First-principles data

| crystal | method | log10 lifetime (h) | dissolution energy of Cu [eV] | Cu migration barrier [eV] |
|---|---|---|---|---|
| film of ZrN 2 nm thick with chlorine segregated at its Σ5(210) grain boundaries | PBE with saddles | 6.38 | 0.836 | 1.24 |